Computed values

r2SCAN predicts that delafossite silver aluminium oxide (space group R-3m) (12 GPa) (remark: doubtful: the k-mesh, or the interpolation on it, may be too coarse) has a mean coefficient of linear thermal expansion at T = 300 K of 3.805 ×10⁻⁶ K⁻¹ and a Grüneisen parameter at 300 K of 0.917. r²SCAN with HSE06 band edges predicts that the interface between PdGe and 6H-SiC(000-1) (remark: this method failed its lab check) has an n-type barrier height of 1.26 eV and a p-type barrier height of 1.65 eV. PBEsol gives trigonal ordered Ga0.5Al0.5Sb0.25As0.75 (space group P3m1) a Hill shear modulus of 34.23 GPa, a modulus of elasticity (Hill average) of 87.00 GPa, a single-crystal elastic constant C11 of 111.8 GPa, a single-crystal elastic constant C12 of 44.34 GPa, a single-crystal elastic constant C13 of 30.61 GPa and a single-crystal elastic constant C33 of 135.2 GPa. r2SCAN gives Na2MnIr2S6 (space group C2/m) a calculated smallest valence-to-conduction band separation at the same k-point of 0.64 eV and a calculated SOC-corrected band gap of 0.47 eV.